| formula | space group | system | theory | remark | theoretical bandgap energy [eV] |
|---|---|---|---|---|---|
| trigonal KYMg4Se6 | P-3m1 | - | HSE06 hybrid DFT | - | 3.04 |
| monoclinic Sc2Hf3N4 | C2/m | - | r2SCAN meta-GGA | - | 0.00 |
| triclinic C5H12Cl2N4OZn | P-1 | - | DD-PBE0 | - | 7.74 |
| tetragonal GdFeCoSi2 | I-4m2 | - | HSE06 hybrid DFT | - | 0.00 |
| hexagonal TiPt2CoGe2 | P-6m2 | at a pressure of 6 GPa | PBEsol+DMFT | - | 0.00 |
| rhombohedral Zn2Ga2O5 | R3m | (10-10)-plane biaxial strain: -3% | DD-r²SCANH+SOC | - | 4.18 |
| rhombohedral Zn2GaO2N | R3m | - | HSE06 hybrid DFT | - | 2.40 |
| tetragonal Rb4Ru2OCl10 | I4/mmm | - | HSE06 hybrid DFT | - | 1.61 |
| triclinic C10H9BrCuNS | P-1 | - | HSE06 hybrid DFT | - | 3.20 |
| Rb2PuI4Cl2 | P-1 | - | HSE06 hybrid DFT | - | 1.49 |
| trigonal Li3LaAs2(10-10) surface | P-3m1 | 11.2 Å thin film | HSE06 hybrid DFT | - | 0.78 |
| orthorhombic PdU2S4 | Fdd2 | - | HSE06 hybrid DFT | - | 1.03 |
| monoclinic Fe2(PO4)Cl | C2/c | - | r²SCAN+U | - | 3.04 |
| orthorhombic LaC6N9 | Cmcm | - | HSE06 hybrid DFT | - | 5.02 |
| hexagonal InPo | P6_3/mmc | - | HSE06 hybrid DFT | - | 0.12 |
| orthorhombic HfZr2NiAg2Al3 | Amm2 | - | r2SCAN meta-GGA | - | 0.00 |
| orthorhombic Ba2Y2CuPtO8 | Pnma | - | r²SCAN+U | - | 1.15 |
| Cd3Zn3S2Se4 | P3m1 | +1.6% uniaxial strain along [1-100] | r2SCAN meta-GGA | - | 1.24 |
| orthorhombic AgC3O4N | Pbca | - | r2SCAN meta-GGA | - | 1.32 |
| LaHfNi2Ge2 | P-3m1 | - | LAK | - | 0.00 |
| rhombohedral ordered Hg0.2Mg0.8S0.2Se0.8 | R3m | - | DFT (PBEsol) | - | 0.79 |
| tetragonal LuWO4 | I4_1/a | - | r2SCAN meta-GGA | - | 0.00 |
| tetragonal Cs2CaI4(100) surface | I4/mmm | 6.0 Å thin film | HSE06 hybrid DFT | - | 4.82 |
| tetragonal Pr2Zr2O5S2 | I4/mmm | - | PBEsol+SOC | doubtful: so small a gap may close between the k-points | 0.02 |
| monoclinic CuCdAlS3 | Cm | - | r2SCAN meta-GGA | - | 1.08 |
| CoVO3 | Cmcm | - | HSE06 hybrid DFT | - | 3.59 |
| orthorhombic Sr2CuS2O | Immm | - | DFT (PBEsol) | - | 0.00 |
| triclinic Mn2IrS6 | P-1 | - | HSE06 hybrid DFT | - | 0.71 |
| BaZnAsF | P4/nmm | - | DD-r²SCANH with spin-orbit coupling | - | 1.21 |
| monoclinic CsAuI2 | C2/m | - | HSE06 hybrid DFT | - | 3.84 |
| Y2TeS | R-3m | - | HSE06 hybrid DFT | - | 0.00 |
| triclinic C13HF9N2 | P-1 | - | HSE06 hybrid DFT | - | 3.99 |